Simulation summary

## Ca2PBr in #166
r2SCAN results
unit cell volume (hexagonal axes, 12 atoms): 325.1 Å³

## V2Mo in #194
SevenNet-0 (machine-learned potential) results
unit cell volume (Z = 4): 170.3 Å³